EAM (force field) run on CoNi3 (R-3m) finished: volume of the conventional unit cell (hexagonal axes, 12 atoms) = 131.6 Å³
BEEF-vdW run on B2 RuTi finished: volume of the conventional unit cell (2 atoms) = 29.38 Å³
r²SCAN run on Pd3RuSc10 (P63/mmc) finished: volume of the conventional unit cell (28 atoms) = 576.0 Å³
HSE run on MoPdTi2 (P4/mmm) finished: volume of the conventional unit cell (Z = 1) = 62.31 Å³, volume per atom = 15.58 Å³
PET-OMat-S (machine-learned potential) run on FeO6Pb2Ta (P4/mmm) finished: volume of the conventional unit cell = 132.1 Å³, number of atoms in the cell = 10
MACE-MPA-0 (machine-learned potential) run on TaRuAu (I4mm) finished: volume of the conventional unit cell = 98.93 Å³, number of atoms in the cell = 6
HSE run on Ba8Cd3Cu3Zn2 (P1) finished: volume of the conventional unit cell = 608.7 Å³, number of atoms in the cell = 16, volume per atom = 38.04 Å³
Stillinger-Weber (force field) run on Cd2SSe (P3m1) finished: volume of the conventional unit cell = 209.8 Å³, number of formula units Z = 2
SevenNet-0+D3(BJ) (machine-learned potential) run on Al2As3Ga2Sb (Cm) finished: volume of the conventional unit cell = 385.6 Å³, number of formula units Z = 2, volume per atom = 24.10 Å³
PET-OMat-S (machine-learned potential) run on CoFe3Mn2 (P3m1) finished: volume of the conventional unit cell (6 atoms) = 61.96 Å³
GGA-PBEsol run on GeLiP (R3m) finished: volume of the conventional unit cell (hexagonal axes) = 166.2 Å³, number of atoms in the cell = 9
r2SCAN+U run on GaAs3O9 (C2/c) finished: volume of the conventional unit cell = 711.4 Å³, number of formula units Z = 4, volume per atom = 13.68 Å³